rock-salt caesium bromide (Fm-3m)
functional: LDA
unit cell volume (8 atoms): 348.3 Å³

TlPb3 (Pm-3m)
functional: r²SCAN
unit cell volume (Z = 1): 123.0 Å³

TiVSi4 (F222)
functional: PET-MAD-S 1.6 (machine-learned potential)
unit cell volume: 314.6 Å³
number of atoms in the cell: 24

Zn2Al2S5 (P21)
functional: HSE06
unit cell volume (18 atoms): 378.9 Å³

indium pyrosilicate (In2Si2O7) (C2/m)
functional: PBEsol
unit cell volume: 265.2 Å³
number of atoms in the cell: 22
volume per atom: 12.05 Å³

Hf2CS MAX phase
functional: r²SCAN
unit cell volume: 118.8 Å³
number of formula units Z: 2
volume per atom: 14.85 Å³

HgZnSSe (P3m1)
functional: Stillinger-Weber (force field)
unit cell volume: 191.8 Å³
number of formula units Z: 2

Ag2Cu4F9 (P-1)
functional: r²SCAN+U
unit cell volume (60 atoms): 780.0 Å³
volume per atom: 13.00 Å³